Q: What does r²SCAN+rVV10 give for Y8GeP3Te3 in R-3m?
A: The L* (CIELAB colour) is 60, the a* value is 3, the b* is -3 and the C* value in CIELAB color space is 5.

Task: estimate the r2SCAN meta-GGA result for Sc2Cu3Zn in #194.
Answer: L* (CIELAB colour) 81, a* value -5, b* 8 and C* value in CIELAB color space 10

Task: estimate the r2SCAN meta-GGA result for Ba4PtAg3 in Pmm2.
Answer: L* (CIELAB colour) 72, a* value 4, b* 2 and C* value in CIELAB color space 4

Task: estimate the r2SCAN meta-GGA result for Zr6AgIn in Pm-3.
Answer: L* (CIELAB colour) 84, a* value 4, b* 3 and C* value in CIELAB color space 5